Compound  Symmetry  Theory  Result
CsFe2O3(OH)  Ama2  PBE  unit cell volume 520.0 Å³; number of atoms in the cell 32
PdSi (palladium monosilicide)  Pm-3m  PET-OMat-S (machine-learned potential)  unit cell volume 28.55 Å³; number of formula units Z 1
ZrNH  F-43m  PBEsol+U  unit cell volume (12 atoms) 123.2 Å³
potassium strontium tantalum oxide (K2SrTa2O7)  I4/mmm  MS2  unit cell volume (24 atoms) 346.0 Å³
Ruddlesden-Popper dibarium stannate  I4/mmm  SevenNet-0 (machine-learned potential)  unit cell volume (14 atoms) 239.8 Å³; volume per atom 17.13 Å³
Ba-Pt compound Ba2Pt  Cmcm  PBE  unit cell volume 493.9 Å³; number of atoms in the cell 12; volume per atom 41.16 Å³
Fe-Al-Sn compound Fe2AlSn  P6mm  r²SCAN  unit cell volume (12 atoms) 197.5 Å³
w-indium mononitride  -  PBEsol  unit cell volume 62.00 Å³; number of formula units Z 2